First-principles data

C$_{10}$H$_{9}$ClCuN$_{2}$O$_{5}$ (C2/m, #12)
functional: r2SCAN+rVV10
total magnetic moment per atom: 0.04 Bohr magnetons per atom

CaHf2N3 (P-3m1)
functional: r²SCAN
total magnetic moment per atom: 0.00 Bohr magnetons per atom

Y2VGa6 (P-3m1)
functional: r²SCAN
total magnetic moment per atom: 0.00 Bohr magnetons per atom

LuCoIn$_{2}$ (Cmcm, #63)
functional: r²SCAN
total magnetic moment per atom: 0.00 Bohr magnetons per atom

(1 0 0)-oriented InMnF$_{3}$ surface (C2/m, #12), film thickness 10.8 Å
functional: r2SCAN+rVV10
remark: not the ground state
total magnetic moment per atom: 1.00 Bohr magnetons per atom

Cr(SO$_{4}$)F (P-1, #2)
functional: r2SCAN+U
total magnetic moment per atom: 0.00 Bohr magnetons per atom

CrFe$_{2}$CoP$_{2}$ (Pmc2$_{1}$, #26)
functional: r²SCAN
total magnetic moment per atom: 0.00 Bohr magnetons per atom

Zr4PtAu3 (Cm)
functional: r²SCAN
total magnetic moment per atom: 0.05 Bohr magnetons per atom

NiPtHfO$_{6}$ (P4$_{2}$nm, #102)
functional: r2SCAN+U
total magnetic moment per atom: 0.00 Bohr magnetons per atom

HfFeSi (P-62m, #189)
functional: r²SCAN
total magnetic moment per atom: 0.00 Bohr magnetons per atom

K$_{3}$WO$_{5}$ (R-3m, #166)
functional: r²SCAN
total magnetic moment per atom: 0.00 Bohr magnetons per atom

Ba$_{3}$SiO (R-3c, #167)
functional: r2SCAN+rVV10
total magnetic moment per atom: 0.00 Bohr magnetons per atom

CrNbCN (P4/mmm, #123), biaxially strained by +2.4% in the (001) plane
functional: TPSS
total magnetic moment per atom: 0.00 Bohr magnetons per atom

Ni$_{7}$PtSi$_{8}$ (P-1, #2)
functional: r²SCAN
total magnetic moment per atom: 0.00 Bohr magnetons per atom

Ba$_{2}$CuCoN$_{2}$ (Pbcm, #57)
functional: r²SCAN
total magnetic moment per atom: 0.00 Bohr magnetons per atom

SrFeO6I (P312), (11-20) surface, 5.2 Å film
functional: HSE
remark: not the ground state; doubtful: two programs disagree under PBEsol
total magnetic moment per atom: 0.33 Bohr magnetons per atom

Mn3Co2PtNi2 (Fmm2), +1.2% biaxial strain in the (001) plane
functional: GGA-PBEsol
remark: doubtful
total magnetic moment per atom: 0.00 Bohr magnetons per atom

MnAu$_{5}$ (Pmmn, #59), collinear AFM, moments changing sign from one (010) plane to the next
functional: r2SCAN-L
total magnetic moment per atom: 0.00 Bohr magnetons per atom

Fe$_{2}$Pd$_{2}$Pt$_{5}$ (C2/m, #12)
functional: r²SCAN
total magnetic moment per atom: 1.01 Bohr magnetons per atom

BiBr (P-3m1, #164)
functional: optB86b-vdW
total magnetic moment per atom: 0.00 Bohr magnetons per atom

LiCoInF$_{6}$ (P4$_{2}$nm, #102)
functional: r2SCAN+U
total magnetic moment per atom: 0.00 Bohr magnetons per atom

MnSbO4 (Cm)
functional: r2SCAN+U
total magnetic moment per atom: 0.67 Bohr magnetons per atom

Ag$_{2}$TiO$_{3}$ (P6$_{3}$cm, #185)
functional: r2SCAN+U
total magnetic moment per atom: 0.00 Bohr magnetons per atom

NaV2O4 (C2/c)
functional: RPBE
total magnetic moment per atom: 0.43 Bohr magnetons per atom

Ba$_{4}$TiP$_{4}$ (P-43n, #218)
functional: HSE
total magnetic moment per atom: 0.00 Bohr magnetons per atom

FeIr5 (Cmmm), +2.4% uniaxial strain along [100]
functional: HSE
total magnetic moment per atom: 0.00 Bohr magnetons per atom

CrAlS$_{3}$ (Cmc2$_{1}$, #36)
functional: PBEsol0
total magnetic moment per atom: 0.60 Bohr magnetons per atom

Mg2TaN3 (Cmc21)
functional: PBE0
total magnetic moment per atom: 0.00 Bohr magnetons per atom

zinc-blende BP (F-43m)
functional: HSE
total magnetic moment per atom: 0.00 Bohr magnetons per atom

ordered InAs$_{0.5}$P$_{0.5}$ (P-4m2, #115)
functional: r²SCAN
total magnetic moment per atom: 0.00 Bohr magnetons per atom

GdPt2Si2 (P4/nmm)
functional: r²SCAN
total magnetic moment per atom: 0.00 Bohr magnetons per atom

3C-SiC
functional: r2SCAN+rVV10
total magnetic moment per atom: 0.00 Bohr magnetons per atom